First-principles data

Within DFT-PBEsol, cubic perovskite BaMoO3 (Pm-3m) is found to have a volume of the unit cell (Z = 1) of 64.54 Å³.
Sr3Si2As4 (C2/c) was studied in r2SCAN+rVV10, where its volume of the unit cell (36 atoms) equals 962.3 Å³.
Within PET-OMAD-S (machine-learned potential), Al7Ga2P3As6 (Cm) is found to have a volume of the unit cell (36 atoms) of 792.0 Å³.
Within r2SCAN+U, the copper cobalt scandium oxide Cu2CoScO5 (Pna2_1) is found to have a volume of the unit cell (Z = 4) of 367.9 Å³.
Ag2NiGeSe4 (Pmn2_1) was studied in SevenNet-0 (machine-learned potential), where its volume of the unit cell (Z = 2) equals 394.5 Å³.
Within SOGGA11-X, zircon-type YVO4 is found to have a volume of the unit cell of 320.1 Å³ and a number of atoms in the cell of 24.
24R-SiC (R3m) was studied in PET-OMAD-S (machine-learned potential), where its volume of the unit cell (hexagonal axes) equals 496.8 Å³ and its number of formula units Z equals 24.
hexagonal CoNiP was studied in DFT (r2SCAN), where its volume of the unit cell equals 94.86 Å³ and its number of formula units Z equals 3.
the lead ruthenium niobium oxide Pb2RuNbO6 (P4/mmm) was studied in SevenNet-l3i5 (machine-learned potential), where its volume of the unit cell (Z = 1) equals 134.0 Å³ and its volume per atom equals 13.40 Å³.
cubic SrTiO3 was studied in PET-OMat-S (machine-learned potential), where its volume of the unit cell equals 61.29 Å³, its number of atoms in the cell equals 5 and its volume per atom equals 12.26 Å³.
Within DFT (r2SCAN), the calcium barium zirconium oxide CaBaZr2O6 (Amm2) is found to have a volume of the unit cell of 286.2 Å³, a number of formula units Z of 2 and a volume per atom of 14.31 Å³.
Within DFT-PBEsol, the Ag-Au-Cu compound AgAu5Cu (Imm2) is found to have a volume of the unit cell of 227.2 Å³ and a number of formula units Z of 2.
Within r2SCAN+rVV10, Gd(SH)S (P2_1/m) is found to have a volume of the unit cell of 155.1 Å³ and a number of formula units Z of 2.
Within SCAN+rVV10, the niobium selenide NbSe2 (P6_3/mmc) is found to have a volume of the unit cell (Z = 4) of 262.7 Å³.
Within optPBE-vdW, Pt2PdTeSe5 (Cm) is found to have a volume of the unit cell of 402.5 Å³ and a number of formula units Z of 2.
Within DFT (r2SCAN), the Ba-Rh-Sn compound BaRh2Sn2 (P2_1/c) is found to have a volume of the unit cell of 510.8 Å³ and a number of atoms in the cell of 20.
Within PET-MAD-S 1.6+D3(BJ) (machine-learned potential), LaCl2Br (R-3m) is found to have a volume of the unit cell (hexagonal axes) of 652.2 Å³ and a number of atoms in the cell of 24.
Within vdW-DF2, the tin cadmium sulfide SnCdS2 (P-6m2) is found to have a volume of the unit cell of 270.7 Å³ and a number of formula units Z of 2.
Ni4InSn2Sb (I4/mmm) was studied in PET-OMat-S (machine-learned potential), where its volume of the unit cell (Z = 2) equals 291.1 Å³ and its volume per atom equals 18.19 Å³.
Within r2SCAN+D3(BJ), WHfS2Se2 (Pm) is found to have a volume of the unit cell (12 atoms) of 251.3 Å³ and a volume per atom of 20.94 Å³.
the indium aluminum gallium oxide InAlGa2O6 (R3) was studied in DFT-PBEsol, where its volume of the unit cell (hexagonal axes) equals 303.9 Å³ and its number of formula units Z equals 3.
the gold silicide Au2Si (P6_3/mmc) was studied in PET-OMAD-S (machine-learned potential) (remark: doubtful: it relaxed to a cell whose proportions differ from the given one's by over 8%), where its volume of the unit cell (6 atoms) equals 98.84 Å³.
ScTa2O5N (P21/c) was studied in hybrid DFT (HSE06), where its volume of the unit cell equals 386.3 Å³, its number of atoms in the cell equals 36 and its volume per atom equals 10.73 Å³.
the calcium nickel cobalt carbide CaNiCoC2 (I-4m2) was studied in hybrid DFT (HSE06), where its volume of the unit cell (Z = 2) equals 113.5 Å³.
the titanium ruthenium telluride TiRuTe (F-43m) was studied in DFT-PBEsol, where its volume of the unit cell (12 atoms) equals 222.8 Å³.
MoGeSi (I4mm) was studied in DFT (r2SCAN), where its volume of the unit cell equals 85.14 Å³, its number of formula units Z equals 2 and its volume per atom equals 14.19 Å³.
GeSi2N4 (Fd-3m) was studied in SCAN, where its volume of the unit cell (56 atoms) equals 489.6 Å³ and its volume per atom equals 8.744 Å³.
Within hybrid DFT (HSE06), CsRbHOCl (Cm) is found to have a volume of the unit cell (Z = 2) of 277.4 Å³ and a volume per atom of 27.74 Å³.
Within DFT (r2SCAN), Nb2CAs MAX phase is found to have a volume of the unit cell (Z = 2) of 115.0 Å³.
Ga2PAs (C2) was studied in DFT (r2SCAN), where its volume of the unit cell equals 171.6 Å³ and its number of atoms in the cell equals 8.
Ni12CuAl3 (P4/mmm) was studied in DFT (r2SCAN), where its volume of the unit cell (16 atoms) equals 174.4 Å³.
Within DFT (r2SCAN), the Mg-Rh compound MgRh3 (I4/mmm) is found to have a volume of the unit cell of 113.2 Å³ and a number of atoms in the cell of 8.